* V2Se9 (C2/c): r2SCAN+rVV10 shifted to the HSE06 gap refractive index at 589 nm (along b) 3.16, refractive index at 589 nm (nearly perpendicular to the bc plane) 3.34, refractive index at 589 nm (at 7° from c) 4.40
* orthorhombic HgK₂Cl₂F₂ (Pbam, #55): r2SCAN shifted to the HSE06 gap refractive index at 589 nm (along a) 1.73, refractive index at 589 nm (along b) 1.64, refractive index at 589 nm (along c) 1.74